Simulation summary

## rhombohedral FeF3 in R-3c
r²SCAN results
net moment per formula unit: 0.00 μB

## Zr2RhIn8 in P4/mmm
r²SCAN results
magnetic moment: 0.00 μB/formula unit

## CdAu2I4 in I41/a
GGA-PBE results
net moment: 0.00 μB/formula unit

## La2TaRh3As4 in P-4m2
r²SCAN results
total magnetic moment: 0.76 μB/formula unit

## TlY(CN2)2 in P-3m1
r2SCAN+rVV10 results
magnetic moment: 0.00 μB per formula unit

## Co2Pt7 in P-31m
r²SCAN results
total magnetic moment per formula unit: 7.0 μB

## Mg2CoCu3O6 in Pm
HSE results
remark: another spin order may be lower
net moment: 6.0 μB/formula unit

## Al5Co2MnPtNi in Pm
GGA-PBE results
remark: another spin order may be lower
total spin moment: 0.90 μB/formula unit

## Tb6Mg22Zr in R3m
r²SCAN results
remark: 4f moments left out
net magnetic moment: 1.7 μB per formula unit

## RaUO3 in Imma
r2SCAN+U results
total spin moment: 0.00 μB/formula unit

## BaAl2H2 in P-3m1
r²SCAN results
magnetic moment: 0.00 μB/formula unit

## Ni4MnCu3 in I4/mmm
GGA-PBE results
remark: another spin order may be lower
net magnetic moment: 4.87 μB per formula unit

## Mn2Fe2PdZn in Cm
r²SCAN results
total spin moment: 0.00 μB/formula unit

## Y4MgIrSi2 in I4/mcm
r²SCAN results
remark: the magnetic order is undecided
magnetic moment: 0.99 μB/formula unit

## Co7Pt in Fm-3m
PBEsol+SOC results
net moment: 11.92 μB per formula unit

## ZrZn2Ga in P4/mmm
r²SCAN results
net magnetic moment: 0.00 μB per formula unit